Calculated properties

Q: What does DFT-r2SCAN give for YScZn17 (R3m)?
A: The energy above the ground-state hull is 2 meV per atom, the energy of cohesion is 1.99 eV/atom, the DOS at the Fermi level is 0.22 per eV per atom, the γ_bare is 9.9 mJ/(mol K²) and the ρ is 7.17 g/cm³.

Q: What does DFT-r2SCAN give for BiC₂GaTi₄ (P-6m2, no. 187)?
A: The energy above the ground-state hull is 66 meV per atom, the energy of cohesion is 5.58 eV/atom, the DOS at the Fermi level is 0.39 per eV per atom, the γ_bare is 7.36 mJ/(mol K²), the ρ is 6.96 g/cm³ and the heat of formation with spin-orbit effects included is -0.687 eV/atom.

Q: What does DFT-r2SCAN give for In₂Mg₅Ti (Amm2, no. 38)?
A: The energy above the ground-state hull is 38 meV per atom, the energy of cohesion is 2.34 eV/atom, the DOS at the Fermi level is 0.36 per eV per atom, the γ_bare is 6.72 mJ/(mol K²) and the ρ is 3.91 g/cm³.

Task: estimate the DFT-r2SCAN result for Ge₂O₇PuYb (C2, no. 5).
Answer: energy above the ground-state hull 42 meV per atom, energy of cohesion 5.63 eV/atom, DOS at the Fermi level 0.78 per eV per atom, γ_bare 20.1 mJ/(mol K²), ρ 7.10 g/cm³ and heat of formation with spin-orbit effects included -2.644 eV/atom